## As<sub>3</sub>P in Pmm2, #25
DFT-r2SCAN results
volume of the conventional unit cell: 83.44 Å³
number of formula units Z: 1

## zinc-blende GaSb in F-43m
SevenNet-l3i5 (machine-learned potential) results
volume of the conventional unit cell: 234.5 Å³
number of formula units Z: 4

## CsTh<sub>2</sub>Se<sub>6</sub> in Immm, #71
DFT-r2SCAN results
volume of the conventional unit cell (18 atoms): 563.0 Å³
volume per atom: 31.28 Å³

## ZrSiC<sub>2</sub> in P6<sub>3</sub>mc, #186
MACE-MPA-0 (machine-learned potential) results
volume of the conventional unit cell (Z = 2): 108.1 Å³